Calculated properties

r2SCAN meta-GGA run on Ba3Mg2In (Cmmm) finished: volume = 40.6 Å³ per atom